Calculations on La2Rh3ZnGa4 [P-4m2] with r2SCAN yield a cell volume of 190.5 Å³ and a number of formula units Z of 1.
With HSE06, we obtain for Sn3InRh2 [Fmm2] a cell volume (24 atoms) of 467.1 Å³.
Calculations on SnCd2S2Se [P3m1] with LDA yield a cell volume (6 atoms) of 126.3 Å³.
With r2SCAN, we obtain for WAcTmO6 [P312] a cell volume of 136.8 Å³ and a number of formula units Z of 1.